Simulation summary

GGA-PBEsol predicts that a (110) slab of Sc5Ag4Al (P4/mmm, #123) (9.6 Å film) has a vacuum work function of 3.71 eV.